Within r²SCAN, Zr2Pt4Al3 (space group Cmce) is found to have an ε″ (interband, 3 eV) of 12 and an ε″ (interband, 5 eV) of 10.
Within r²SCAN, HfCo4Rh (space group F-43m) is found to have an ε″ (interband, 0.5 eV) of 95, an ε″ (interband, 0.75 eV) of 81, an ε″ (interband, 1 eV) of 76, an ε″ (interband, 1.25 eV) of 44, an ε″ (interband, 1.5 eV) of 34 and an ε″ (interband, 2 eV) of 19.
Ni2CoSe4 (space group Imma) was studied in r²SCAN, where its ε″ (interband, 3 eV) equals 11 and its ε″ (interband, 5 eV) equals 5.2.
Ta2PdSe2S4 (space group C2/m) was studied in r²SCAN+rVV10, where its ε″ (interband, 3 eV) equals 13 and its ε″ (interband, 5 eV) equals 9.6.
Within r²SCAN, YMg3Cu8 (space group R3m) is found to have an ε″ (interband, 0.5 eV) of 158, an ε″ (interband, 0.75 eV) of 59, an ε″ (interband, 1 eV) of 39, an ε″ (interband, 1.25 eV) of 27, an ε″ (interband, 1.5 eV) of 18 and an ε″ (interband, 2 eV) of 11.
Within r²SCAN, AgSe3 (space group I4/mmm) is found to have an ε″ (interband, 3 eV) of 7.9 and an ε″ (interband, 5 eV) of 3.7.
Y4SbPTe2 (space group P2/m) was studied in r²SCAN+rVV10, where its ε″ (interband, 3 eV) equals 7.0 and its ε″ (interband, 5 eV) equals 9.4.
La2RuAg (space group Fm-3m) was studied in r²SCAN, where its ε″ (interband, 3 eV) equals 18 and its ε″ (interband, 5 eV) equals 7.0.
Within r²SCAN, Rh2AgSn4 (space group R-3m) is found to have an ε″ (interband, 0.5 eV) of 60, an ε″ (interband, 0.75 eV) of 41, an ε″ (interband, 1 eV) of 27, an ε″ (interband, 1.25 eV) of 20, an ε″ (interband, 1.5 eV) of 17 and an ε″ (interband, 2 eV) of 13.
Ni4AuS8 (space group F-43m) was studied in r²SCAN, where its ε″ (interband, 0.5 eV) equals 7.6, its ε″ (interband, 0.75 eV) equals 15, its ε″ (interband, 1 eV) equals 33, its ε″ (interband, 1.25 eV) equals 29, its ε″ (interband, 1.5 eV) equals 23 and its ε″ (interband, 2 eV) equals 16.
Within r²SCAN, EuRh3C (space group Pm-3m) is found to have an ε″ (interband, 3 eV) of 14 and an ε″ (interband, 5 eV) of 10.
MgInGa (space group Amm2) was studied in r²SCAN, where its ε″ (interband, 3 eV) equals 7.2 and its ε″ (interband, 5 eV) equals 1.5.